DFT results

- NaB3CN2 (Pm), no spin: DFT (r2SCAN) ρ$_{calc}$ 2.03 g/cc, cohesive energy 6.13 eV/atom
- ordered Sc$_{0.5}$In$_{0.5}$N (P3m1), biaxial ε$_{∥}$ = +3.6%, (0001) plane: PBEsol on HSE06 bands with spin–orbit coupling electron mobility averaged over all directions at 300 K 399.2 cm²/(V s), electron mobility at 300 K averaged over directions in the strained plane 379.4 cm²/(V s), μ$_{n}$ (300 K, normal to strain plane) 438.7 cm²/(V s)
- PdAuCu$_{6}$ (Fm$\bar{3}$m): DFT (PBEsol) v$_{L}$ (polycrystal) 4.796 km/s, transverse wave speed c$_{T}$ in a polycrystalline solid 2.399 km/s, Debye characteristic temperature from elastic data 345.1 K
- SrCuOCl$_{2}$ (C2/c): DFT (r2SCAN) largest local moment 0.59 Bohr magnetons, μ_0M_s 0.00 T, magnetic energy difference ΔE = E$_{other}$ − E$_{FM}$ (lowest-energy other order) -1.1 meV per magnetic atom